At the DFT (r2SCAN) level, O7Sr3Zr2 (I4/mmm, #139) shows a r2SCAN-calculated ε_inf of 3.99.
According to DFT (r2SCAN), ordered ZnTe0.25Se0.75 (Pmn2_1, #31) has a r2SCAN-calculated ε_inf of 6.67.